AgAl7 (space group R-3m)
functional: r²SCAN
unit cell volume (hexagonal axes, 24 atoms): 386.1 Å³

HgSb4S8 (space group C2/c)
functional: B3LYP
remark: it relaxed far from the starting structure
unit cell volume: 3459 Å³
number of formula units Z: 8

InGaAl2Se6 (space group P-3m1)
functional: GGA-PBEsol
unit cell volume (10 atoms): 234.8 Å³
volume per atom: 23.48 Å³

YCu3Pt4O12 (space group Im-3)
functional: r2SCAN+U
unit cell volume (40 atoms): 429.6 Å³

Sn3SeTe2 (space group C2/c)
functional: GGA-PBEsol
unit cell volume (Z = 4): 707.5 Å³

BaZnAl (space group P-6m2)
functional: DFT-LDA
unit cell volume (Z = 1): 82.59 Å³

Ge4SnTe5 (space group Immm)
functional: r2SCAN0+SOC
unit cell volume: 550.8 Å³
number of formula units Z: 2

WTe3O12 (space group P-1)
functional: r²SCAN
unit cell volume: 187.5 Å³
number of atoms in the cell: 16

TiS2 (space group Pa-3)
functional: r2SCAN+D3(BJ)
unit cell volume: 212.6 Å³
number of atoms in the cell: 12

LuTiO3Br (space group C2/m)
functional: r²SCAN
unit cell volume (24 atoms): 364.6 Å³
volume per atom: 15.19 Å³

CuAsBr4 (space group C2/m)
functional: PBE+D3(BJ)
unit cell volume: 312.0 Å³
number of formula units Z: 2

DyFeRuSiC (space group Amm2)
functional: r²SCAN
unit cell volume: 284.8 Å³
number of formula units Z: 4

Ti3P-type Ta3Si
functional: GGA-PBEsol
unit cell volume (Z = 8): 529.0 Å³

La7BiO12 (space group P3m1)
functional: r2SCAN+rVV10
unit cell volume (Z = 1): 323.2 Å³
volume per atom: 16.16 Å³

Pb (metallic lead) (space group Im-3m)
functional: MACE-MPA-0 (machine-learned potential)
unit cell volume: 62.97 Å³
number of atoms in the cell: 2

MgH2 (magnesium hydride) (space group Pa-3)
functional: WC
unit cell volume (12 atoms): 109.8 Å³
volume per atom: 9.153 Å³

Ba5RhI5 (space group C2/m)
functional: r2SCAN+rVV10
unit cell volume (Z = 2): 990.9 Å³

SnO2 (space group P6222)
functional: WC
unit cell volume (9 atoms): 203.5 Å³
volume per atom: 22.61 Å³

CuRhTeSe3 (space group Pm)
functional: r²SCAN
unit cell volume (6 atoms): 124.3 Å³

ordered Hf0.5Ti0.5C (space group P4/mmm)
functional: MACE-MPA-0 (machine-learned potential)
unit cell volume (4 atoms): 46.29 Å³

SbOF (antimony(III) oxyfluoride) (space group P-42_1m)
functional: GGA-PBE
unit cell volume: 188.3 Å³
number of formula units Z: 4
volume per atom: 15.69 Å³

ordered CoGa0.6Al0.4 (space group R-3m)
functional: MACE-MPA-0 (machine-learned potential)
unit cell volume (hexagonal axes): 353.9 Å³
number of atoms in the cell: 30

Sn3PbSe4 (space group Pm-3m)
functional: PET-MAD-S 1.6 (machine-learned potential)
unit cell volume (8 atoms): 223.9 Å³
volume per atom: 27.99 Å³

Cu4MnSe4 (space group I-42m)
functional: HSE
unit cell volume: 360.1 Å³
number of atoms in the cell: 18